Calculated properties

formula, symmetry, theory, result, measured
TaRhGe, Pnma, r2SCAN, energy above hull 27 meV/atom; cohesive energy 6.35 eV/atom; states at Fermi level 0.17 per eV per atom; unenhanced Sommerfeld coefficient 1.20 mJ/(mol K²); density 12.95 g/cm³; formation energy with spin-orbit coupling -0.587 eV/atom, -
Ga2In2Mg5, Cmce, r2SCAN, energy above hull 54 meV/atom; cohesive energy 2.21 eV/atom; states at Fermi level 0.42 per eV per atom; unenhanced Sommerfeld coefficient 9.00 mJ/(mol K²); density 4.13 g/cm³, -
Pd4BaB, Pnma, r2SCAN, energy above hull 0.0 meV/atom; cohesive energy 4.63 eV/atom; states at Fermi level 0.22 per eV per atom; unenhanced Sommerfeld coefficient 3.18 mJ/(mol K²); density 9.12 g/cm³, -
Ba6Si2Bi, Immm, r2SCAN, energy above hull 54 meV/atom; cohesive energy 3.24 eV/atom; states at Fermi level 0.27 per eV per atom; unenhanced Sommerfeld coefficient 5.76 mJ/(mol K²); density 4.80 g/cm³; formation energy with spin-orbit coupling -0.583 eV/atom, -
CuFeLa3, C2/m, r2SCAN, energy above hull 113 meV/atom; cohesive energy 4.03 eV/atom; states at Fermi level 0.91 per eV per atom; unenhanced Sommerfeld coefficient 10.75 mJ/(mol K²); density 6.38 g/cm³, -
UOs2Si2, I4/mmm, r2SCAN, energy above hull 0.0 meV/atom; cohesive energy 6.89 eV/atom; states at Fermi level 0.61 per eV per atom; unenhanced Sommerfeld coefficient 7.15 mJ/(mol K²); density 13.44 g/cm³; formation energy with spin-orbit coupling -0.682 eV/atom, -
Ru4TaHf5, P4/mmm, r2SCAN, energy above hull 29 meV/atom; cohesive energy 7.16 eV/atom; states at Fermi level 0.39 per eV per atom; unenhanced Sommerfeld coefficient 9.3 mJ/(mol K²); density 14.05 g/cm³; formation energy with spin-orbit coupling -0.672 eV/atom, -
ZrGeSb, P4/nmm, r2SCAN, energy above hull 0.0 meV/atom; cohesive energy 4.69 eV/atom; states at Fermi level 0.32 per eV per atom; unenhanced Sommerfeld coefficient 2.25 mJ/(mol K²); density 7.46 g/cm³; formation energy with spin-orbit coupling -0.649 eV/atom, -
SrAgGa2Al, I-4m2, r2SCAN, energy above hull 0.0 meV/atom; cohesive energy 3.20 eV/atom; states at Fermi level 0.32 per eV per atom; unenhanced Sommerfeld coefficient 3.80 mJ/(mol K²); density 5.68 g/cm³, -
ZnFe3, P2/m, r2SCAN, energy above hull 22 meV/atom; cohesive energy 3.86 eV/atom; states at Fermi level 0.55 per eV per atom; unenhanced Sommerfeld coefficient 5.24 mJ/(mol K²); density 7.99 g/cm³, -
IrCo3, Imm2, r2SCAN, energy above hull 23 meV/atom; cohesive energy 5.30 eV/atom; states at Fermi level 0.88 per eV per atom; unenhanced Sommerfeld coefficient 8.28 mJ/(mol K²); density 13 g/cm³; formation energy with spin-orbit coupling 0.018 eV/atom, -
GaCoMn2N, C2/m, r2SCAN, energy above hull 131 meV/atom; cohesive energy 4.05 eV/atom; states at Fermi level 0.32 per eV per atom; unenhanced Sommerfeld coefficient 3.70 mJ/(mol K²); density 7.12 g/cm³, -
Al6IrRh5, Cmmm, r2SCAN, energy above hull 2 meV/atom; cohesive energy 5.80 eV/atom; states at Fermi level 0.27 per eV per atom; unenhanced Sommerfeld coefficient 7.7 mJ/(mol K²); density 9.08 g/cm³; formation energy with spin-orbit coupling -1.137 eV/atom, -
Pu7GeBr12, R-3, r2SCAN+U, energy above hull 0.0 meV/atom; states at Fermi level 0.68 per eV per atom; unenhanced Sommerfeld coefficient 32.0 mJ/(mol K²); density 6.21 g/cm³; states at Fermi level with spin-orbit coupling 0.83 per eV per atom, -
GaMgLa2S5, Cmc21, r2SCAN, energy above hull 107 meV/atom; cohesive energy 4.87 eV/atom; states at Fermi level 0.20 per eV per atom; unenhanced Sommerfeld coefficient 4.14 mJ/(mol K²); density 4.49 g/cm³, -
IrScMnO6, P-31c, r2SCAN+U, energy above hull 159 meV/atom; states at Fermi level 0.25 per eV per atom; unenhanced Sommerfeld coefficient 5.31 mJ/(mol K²); density 6.87 g/cm³; formation energy with spin-orbit coupling -1.932 eV/atom, -
SiBiP, Cc, r2SCAN+rVV10, energy above hull 41 meV/atom; cohesive energy 3.71 eV/atom; states at Fermi level 0.14 per eV per atom; unenhanced Sommerfeld coefficient 0.96 mJ/(mol K²); density 5.97 g/cm³; formation energy with spin-orbit coupling -0.063 eV/atom, -
Ga3Pt4CrSr2, P-4m2, r2SCAN, energy above hull 26 meV/atom; cohesive energy 4.65 eV/atom; states at Fermi level 0.48 per eV per atom; unenhanced Sommerfeld coefficient 11.4 mJ/(mol K²); density 10.32 g/cm³; formation energy with spin-orbit coupling -0.799 eV/atom, -
AlFe, Cmmm, r2SCAN, energy above hull 16 meV/atom; cohesive energy 4.36 eV/atom; states at Fermi level 0.32 per eV per atom; unenhanced Sommerfeld coefficient 1.48 mJ/(mol K²); density 5.39 g/cm³, AlFe (Pm-3m): density 5.56 g/cm³
Mg3Pd12Sb, P4/mmm, r2SCAN, energy above hull 12 meV/atom; cohesive energy 4.01 eV/atom; states at Fermi level 0.74 per eV per atom; unenhanced Sommerfeld coefficient 28.0 mJ/(mol K²); density 9.89 g/cm³; formation energy with spin-orbit coupling -0.446 eV/atom, -
Y2SbTe, P4/mmm, r2SCAN+rVV10, energy above hull 6 meV/atom; cohesive energy 5.02 eV/atom; states at Fermi level 0.35 per eV per atom; unenhanced Sommerfeld coefficient 3.28 mJ/(mol K²); density 6.08 g/cm³; formation energy with spin-orbit coupling -1.517 eV/atom, -
CoYGeH, P4/nmm, r2SCAN, energy above hull 0.0 meV/atom; cohesive energy 4.44 eV/atom; states at Fermi level 0.34 per eV per atom; unenhanced Sommerfeld coefficient 3.24 mJ/(mol K²); density 6.57 g/cm³, -
PdRhB, C2/m, r2SCAN, energy above hull 101 meV/atom; cohesive energy 5.50 eV/atom; states at Fermi level 0.45 per eV per atom; unenhanced Sommerfeld coefficient 3.18 mJ/(mol K²); density 10.4 g/cm³, -
In3Mg4, Immm, r2SCAN, energy above hull 9 meV/atom; cohesive energy 2.13 eV/atom; states at Fermi level 0.37 per eV per atom; unenhanced Sommerfeld coefficient 6.16 mJ/(mol K²); density 4.63 g/cm³, -
GdRe4Si2, Pnnm, r2SCAN, energy above hull 0.0 meV/atom; cohesive energy 6.72 eV/atom; states at Fermi level 0.37 per eV per atom; unenhanced Sommerfeld coefficient 6.02 mJ/(mol K²); density 14.15 g/cm³; formation energy with spin-orbit coupling -0.478 eV/atom, -
AuCo2Ta2, P4/mbm, r2SCAN, energy above hull 31 meV/atom; cohesive energy 5.89 eV/atom; states at Fermi level 0.59 per eV per atom; unenhanced Sommerfeld coefficient 6.95 mJ/(mol K²); density 15.38 g/cm³; formation energy with spin-orbit coupling -0.154 eV/atom, -
Hf2Y2N3, C2/m, r2SCAN, energy above hull 45 meV/atom; cohesive energy 6.72 eV/atom; states at Fermi level 0.29 per eV per atom; unenhanced Sommerfeld coefficient 4.83 mJ/(mol K²); density 9.03 g/cm³; formation energy with spin-orbit coupling -1.670 eV/atom, -
Zn8Au6Mg, R-3, r2SCAN, energy above hull 13 meV/atom; cohesive energy 2.52 eV/atom; states at Fermi level 0.32 per eV per atom; unenhanced Sommerfeld coefficient 11.2 mJ/(mol K²); density 10.97 g/cm³; formation energy with spin-orbit coupling -0.266 eV/atom, -
Pt9PdY2, P4/mmm, r2SCAN, energy above hull 56 meV/atom; cohesive energy 5.98 eV/atom; states at Fermi level 0.99 per eV per atom; unenhanced Sommerfeld coefficient 28.0 mJ/(mol K²); density 17.07 g/cm³; formation energy with spin-orbit coupling -0.659 eV/atom, -
AlInLa, P-6m2, r2SCAN, energy above hull 18 meV/atom; cohesive energy 3.90 eV/atom; states at Fermi level 0.50 per eV per atom; unenhanced Sommerfeld coefficient 3.54 mJ/(mol K²); density 5.64 g/cm³, -
Pt8Sc, I4/mmm, r2SCAN, energy above hull 0.0 meV/atom; cohesive energy 6.01 eV/atom; states at Fermi level 1.04 per eV per atom; unenhanced Sommerfeld coefficient 22.05 mJ/(mol K²); density 19.13 g/cm³; formation energy with spin-orbit coupling -0.497 eV/atom, -
GaCu3Zr2, Fmmm, r2SCAN, energy above hull 73 meV/atom; cohesive energy 4.61 eV/atom; states at Fermi level 0.69 per eV per atom; unenhanced Sommerfeld coefficient 9.78 mJ/(mol K²); density 7.75 g/cm³, -